First-principles data

Within r2SCAN+DMFT at 600 K, tetragonal MgMnN2 [I-42d] (double counting: following, bands: r2scan, kelvin: 600) is found to have a proportion of states on the magnetic ions at the poorer edge of the DMFT band gap, defined as 0 if the gap is absent or set by a broad band of 0.00 %.
WCo3 [P-6m2] was studied in PBEsol+DMFT at 600 K with a fixed double counting, where its proportion of states on the magnetic ions at the poorer edge of the DMFT band gap, defined as 0 if the gap is absent or set by a broad band equals 0.00 %.
Within PBEsol+DMFT at 600 K with a fixed double counting, tetragonal Fe7SnN2 [P4/mmm] is found to have a proportion of states on the magnetic ions at the poorer edge of the DMFT band gap, defined as 0 if the gap is absent or set by a broad band of 0.00 % and a DMFT average long-lived local moment per Fe atom of 1.59 μ_B.
Within PBEsol+DMFT at 600 K with a fixed double counting, tetragonal TiMo2Fe2Ru4Zn2Sb [I4/mmm] (double counting: fixed, bands: pbesol, kelvin: 600) is found to have a proportion of states on the magnetic ions at the poorer edge of the DMFT band gap, defined as 0 if the gap is absent or set by a broad band of 0.00 %.
Within PBEsol+DMFT at 600 K with a fixed double counting, NbNiRh2 [R-3m] (double counting: fixed, kelvin: 600) is found to have a proportion of states on the magnetic ions at the poorer edge of the DMFT band gap, defined as 0 if the gap is absent or set by a broad band of 0.00 %.
Within PBEsol+DMFT at 600 K with a fixed double counting, hexagonal Ti2Mn2GaC3 [P6_3/mmc] (double counting: fixed, bands: pbesol, kelvin: 600) is found to have a proportion of states on the magnetic ions at the poorer edge of the DMFT band gap, defined as 0 if the gap is absent or set by a broad band of 0.00 %.
FeCo4Ga [C2/m] was studied in PBEsol+DMFT at 600 K with a fixed double counting, where its proportion of states on the magnetic ions at the poorer edge of the DMFT band gap, defined as 0 if the gap is absent or set by a broad band equals 0.00 % and its DMFT average long-lived local moment per Fe atom equals 2.41 μ_B.
CrS2 [I-42d] (double counting: fixed, bands: r2scan, kelvin: 600) was studied in r2SCAN+DMFT at 600 K with a fixed double counting, where its proportion of states on the magnetic ions at the poorer edge of the DMFT band gap, defined as 0 if the gap is absent or set by a broad band equals 0.00 %.